First-principles data

compound, space group, functional, real part of the relative permittivity at 633 nm, dielectric loss factor ε″ at 633 nm wavelength
cubic HfTiIrCu, F-43m, r²SCAN, -5.7, 12
LiPaNi4, F-43m, r²SCAN, 1.3, 25
La2NiP, Cmcm, r2SCAN+rVV10, 4.8, 12
Pd6InSn, P4/mmm, r²SCAN, -13, 33
tetragonal Ni9Ga2Sn, P4/mmm, r²SCAN, -13, 25
tetragonal Ti4Nb3Sn, P4/mmm, r²SCAN, -4.0, 20
Mo4GaSiC2, P-6m2, r²SCAN, -5.2, 24
orthorhombic Hg2ZnO3, Cmc2_1, r²SCAN, 4.6, 3.1
orthorhombic Mg5Pd6Si, Cmmm, r²SCAN, -8.4, 6.3
La4RuZn2, C2/m, r²SCAN, -5.7, 19
tetragonal MgPt7Ge2Bi2, I4/mmm, r²SCAN, -6.7, 22
orthorhombic Ca6IrAg5, Cmmm, r²SCAN, -7.6, 9.3
Pd8AuAl2, C2/m, r²SCAN, -9.0, 18
tetragonal Ti2TaFe3, P4/mmm, r²SCAN, 7.4, 29
orthorhombic Ca2InSn3, Cmmm, r²SCAN, -16, 18
rhombohedral Yb3Ag2Al7, R-3m, r²SCAN, -0.74, 24
tetragonal RuRh2Au, P4/mmm, r²SCAN, -27, 31
orthorhombic NiSn4, Fddd, r²SCAN, -7.7, 35
monoclinic La2Ru2Ge, C2/c, r²SCAN, 5.3, 29
Sc2Ni3Rh, R-3m, r²SCAN, -9.5, 29
BaSrPdAu, F-43m, r²SCAN, 2.9, 18
hexagonal Nb6FeGa2, P-62m, r²SCAN, 0.38, 26
tetragonal Sc3RuRh2, P4/mmm, r²SCAN, -4.4, 11
Pd2RhSi, Fmmm, r²SCAN, -1.9, 27
tetragonal V2RhGa, I4/mmm, r²SCAN, 4.8, 35
YMgNi, C2/m, r²SCAN, -7.3, 15
AuSc6Se3S2, C2/m, r²SCAN, -4.9, 9.4
hexagonal ScAg2In, P6_3/mmc, r²SCAN, 2.3, 18
SrZn2Sb2, Amm2, r2SCAN+rVV10, 18, 3.8
orthorhombic PdIn5, Pmma, r²SCAN, -30, 26
monoclinic La3Zr7Ir4, C2/m, r²SCAN, -3.0, 21
orthorhombic Mg3Au3Ga8, Immm, r²SCAN, -14, 37